Calculated properties

* Hg3AsSe4I [P63mc]: r²SCAN+D4 unit cell volume (18 atoms) 574.9 Å³, volume per atom 31.94 Å³
* orthorhombic Cd3SSe2 [Immm]: r²SCAN cell volume 264.8 Å³, number of atoms in the cell 12, volume per atom 22.07 Å³
* tetragonal TiRuO4 [P-421m]: PBE conventional cell volume (12 atoms) 127.9 Å³
* tetragonal Sr3Ca4Zn [P4/mmm]: r²SCAN unit cell volume 340.5 Å³, number of formula units Z 1
* CaTi4N6 [C2/m]: r²SCAN cell volume V (Z = 2) 254.5 Å³
* tetragonal Mo2Mn [I4/mmm]: OFR2 (remark: not the ground state) volume of the unit cell 84.97 Å³, number of formula units Z 2
* orthorhombic Cd2PbO4 [Pbam]: PBEsol conventional cell volume (Z = 2) 188.2 Å³
* LaTiPt2 [Fm-3m]: MACE-MPA-0 (machine-learned potential) (remark: not the ground state) cell volume V 325.7 Å³, number of formula units Z 4
* LaScZn4 [P6/mmm]: r²SCAN unit cell volume (Z = 1) 120.9 Å³
* tetragonal Sc3Ni2Zn [P4/mmm]: AM05 volume of the conventional unit cell 97.05 Å³, number of formula units Z 1
* orthorhombic MgZr3 [Pmm2]: rev-vdW-DF2 volume of the conventional unit cell 89.57 Å³, number of atoms in the cell 4, volume per atom 22.39 Å³
* trigonal La5Os4Cu4Br2 [P-3m1]: PBE conventional cell volume (15 atoms) 387.9 Å³, volume per atom 25.86 Å³
* tetragonal Sr2Ca2SbBiO [I4mm]: BLYP cell volume (14 atoms) 417.6 Å³, volume per atom 29.83 Å³
* monoclinic Na5AuBr3Cl [Cm]: PBEsol cell volume V (20 atoms) 504.8 Å³, volume per atom 25.24 Å³
* orthorhombic CuIr3 [Cmmm]: HSE06 volume of the unit cell (Z = 2) 109.1 Å³
* hexagonal AlBN2 [P-6m2]: PBE+D3(BJ) unit cell volume 48.64 Å³, number of atoms in the cell 4
* trigonal AuGeAs [P3m1]: r²SCAN conventional cell volume (3 atoms) 57.52 Å³
* TaNb3Ru4 [Imm2]: PBEsol unit-cell volume 247.5 Å³, number of formula units Z 2, volume per atom 15.47 Å³
* tetragonal TiGa2Al [I4/mmm]: r²SCAN volume of the conventional unit cell (8 atoms) 122.6 Å³, volume per atom 15.32 Å³
* tetragonal Hf2Ir5InB2 [P4/mbm]: r²SCAN unit cell volume (Z = 2) 284.8 Å³
* mullite-type Bi2Fe2Al2O9: r²SCAN+U cell volume V 381.0 Å³, number of formula units Z 2, volume per atom 12.70 Å³
* LaZnAsO [R-3m]: r²SCAN+D3(BJ) volume of the conventional unit cell (hexagonal axes, 24 atoms) 460.8 Å³
* cubic barium sulphate: PBEsol unit-cell volume 380.8 Å³, number of formula units Z 4
* LaAlIn2O6 [R-3]: LDA unit cell volume (hexagonal axes) 402.6 Å³, number of formula units Z 3